DFT results

[DFT-r2SCAN] Ge3Al5 (No. 65): calculated band gap = 0.00 eV
[DFT-HSE06] Mo2TiNb (No. 44): calculated band gap = 0.00 eV
[DFT-HSE06] PbCs2O2 (No. 2): calculated band gap = 2.70 eV
[r2SCAN+rVV10] Au2Ba3 (No. 166): calculated band gap = 0.00 eV
[PBE0] In4P6S18 (No. 14): calculated band gap = 3.26 eV
[DFT-r2SCAN] RuNi3La2Ge4 (No. 115): calculated band gap = 0.00 eV
[DFT-HSE06] NaCaFeAmO6 (F-43m): calculated band gap = 1.63 eV
[DFT-HSE06] Ag2Ba2F7 (No. 12): calculated band gap = 0.84 eV
[DFT-HSE06] Ga2SrAsPO7 (No. 146), using the CaGa2AsPO7 cell parameters: calculated band gap = 5.14 eV
[r2SCAN+U] CsSrMoF6 (Imma): calculated band gap = 3.80 eV
[DFT-r2SCAN] MgSc3N (No. 6): calculated band gap = 0.00 eV
[v2-sregTM] TiMo2Se6 (P3m1), +5.4% shear strain between [1-100] and [11-20]: calculated band gap = 0.00 eV